Q: What does r²SCAN give for In1 Sn5 [P-1, triclinic]?
A: The electronic density of states at the Fermi level N(EF) is 0.44 per eV per atom.

Q: What does r2SCAN+rVV10 give for the cobalt aluminide (110)/niobium gallium carbide (0001) interface?
A: The work of separation is 4.77 J/m^2, the shortest distance across the interface is 2.38 Å and the work function difference (CoAl minus Nb2GaC) is 0.24 eV.

Q: What does r2SCAN+U and HSE06 give for Cr2(PO4)Br [P21/c]?
A: The strongest infrared line wavenumber is 931 cm⁻¹, the integrated molar absorption coefficient of the strongest IR band is 888 km/mol, the total infrared intensity is 4945 km/mol and the maximum polar LO phonon wavenumber is 1222 cm⁻¹.

Task: estimate the optPBE-vdW result for Cs1 I5 Ni1 Rb1 [Imm2, orthorhombic].
Answer: largest local magnetic moment (spin contribution) 0.640 μ_B

Task: estimate the r²SCAN result for Ag1 Co2 Zn3 [Cmmm, orthorhombic].
Answer: magnetic moment at the Co site 1.65 μ_B

Q: What does r²SCAN give for CeCr2B6 [Immm]?
A: The modulus of elasticity in shear is 216 GPa, the Young's modulus of elasticity is 503 GPa, the Poisson coefficient is 0.16, the density ρ is 6.19 g/cm³, the incompressibility K is 248 GPa and the universal anisotropy index (5G_V/GR + KV/KR − 6) is 0.14.

Task: estimate the r2SCAN+U result for Co3 Cs2 F12 Pb1 [P-1, triclinic].
Answer: CBM effective mass 12.00 m0

Task: estimate the r²SCAN result for PtNi2Ge4 [R-3m].
Answer: V/N 15.3 A^3/atom